zirconium manganese germanide Zr₃Mn₄Ge₄ (space group Immm, no. 71); DFT-r2SCAN; volume of the conventional unit cell: 367.6 Å³; number of formula units Z: 2
double perovskite La₂MnTiO₆; r2SCAN+U; volume of the conventional unit cell (Z = 2): 255.8 Å³; volume per atom: 12.79 Å³
potassium indium chloride KInCl₄ (space group I4₁/a, no. 88); DFT-r2SCAN; volume of the conventional unit cell: 724.3 Å³; number of atoms in the cell: 24
Pb₉Te₂Se (space group C2/m, no. 12); MACE-MPA-0 (machine-learned potential); volume of the conventional unit cell: 798.4 Å³; number of formula units Z: 2
Ca3(BO3)As (space group P63/mmc); r2SCAN+rVV10; volume of the conventional unit cell: 267.0 Å³; number of atoms in the cell: 16
KScSeTe (space group R3m, no. 160); DFT-HSE06; volume of the conventional unit cell (hexagonal axes, 12 atoms): 351.0 Å³
potassium rhodium selenide KRhSe₂ (space group R3m, no. 160); BLYP; volume of the conventional unit cell (hexagonal axes, Z = 3): 300.4 Å³; volume per atom: 25.04 Å³
CsRbMg2SbP (space group P-3m1); DFT-PBEsol; volume of the conventional unit cell: 413.5 Å³; number of atoms in the cell: 12
Ca₄Mg intermetallic (space group I4/m, no. 87); DFT-r2SCAN; volume of the conventional unit cell: 386.9 Å³; number of atoms in the cell: 10
calcium gold silver antimonide Ca₂AuAgSb₄ (space group P4̄m2, no. 115); PET-OMat-S (machine-learned potential); volume of the conventional unit cell: 203.6 Å³; number of atoms in the cell: 8
Ga₃AlB₂N₆ (space group Cm, no. 8); DFT (LDA); volume of the conventional unit cell (24 atoms): 270.4 Å³
lithium silver manganese iodide LiAgMnI₄ (space group I4̄, no. 82); r2SCAN+U+rVV10; volume of the conventional unit cell (Z = 2): 497.4 Å³; volume per atom: 35.53 Å³
Ta₂WMo₂ intermetallic (space group C2/m, no. 12); EAM (force field); volume of the conventional unit cell (Z = 2): 165.1 Å³; volume per atom: 16.51 Å³
PtGeTe (space group Pca21); MACE-MPA-0 (machine-learned potential); volume of the conventional unit cell (12 atoms): 254.1 Å³
aluminum indium gallium antimonide AlInGa₆Sb₈ (space group F4̄3m, no. 216); DFT-r2SCAN; volume of the conventional unit cell: 1902 Å³; number of formula units Z: 4
Sc₂SbS (space group R3̄m, no. 166); r2SCAN+rVV10; volume of the conventional unit cell (hexagonal axes, 12 atoms): 252.8 Å³
pyrite-type SiAs2 (space group Pa-3); optB86b-vdW; volume of the conventional unit cell: 224.4 Å³; number of atoms in the cell: 12
calcium cadmium zinc telluride CaCd₂ZnTe₄ (space group R3m, no. 160); AM05; volume of the conventional unit cell (hexagonal axes): 840.1 Å³; number of atoms in the cell: 24
Y₄GeSe₃ (space group P2/c, no. 13); DFT-PBEsol; volume of the conventional unit cell (16 atoms): 375.5 Å³; volume per atom: 23.47 Å³
aluminum gallium sulfide Al₃GaS₆ (space group Cm, no. 8); vdW-DF2; volume of the conventional unit cell: 513.1 Å³; number of formula units Z: 2; volume per atom: 25.65 Å³
wadsleyite-type Mn₂GeO₄; r2SCAN+U; volume of the conventional unit cell: 641.2 Å³; number of atoms in the cell: 56; volume per atom: 11.45 Å³
Hf₂Zr₂CN₃ (space group P3m1, no. 156); DFT-HSE06; volume of the conventional unit cell: 95.86 Å³; number of formula units Z: 1
rhodium tin sulfide Rh₂Sn₃S₃ (space group R3̄, no. 148); DFT-r2SCAN; volume of the conventional unit cell (hexagonal axes): 2003 Å³; number of formula units Z: 12; volume per atom: 20.86 Å³
thallium cerium iron selenide Tl₃Ce₃FeSe₈ (space group R3̄m, no. 166); r2SCAN+rVV10; volume of the conventional unit cell (hexagonal axes): 1379 Å³; number of formula units Z: 3